Computed values

- HfPt2Zn [Pmmn]: r2SCAN meta-GGA volume of the conventional unit cell 127.7 Å³, number of atoms in the cell 8, volume per atom 15.96 Å³
- Ca5Bi2O5 [P4/mmm]: rev-vdW-DF2 cell volume (12 atoms) 210.4 Å³
- MgGe2Sb2 [Cmcm, #63]: r2SCAN+rVV10 conventional cell volume 491.4 Å³, number of formula units Z 4
- NaLiZn2I6 [Cm, #8]: r2SCAN+D3(BJ) volume of the unit cell (20 atoms) 683.9 Å³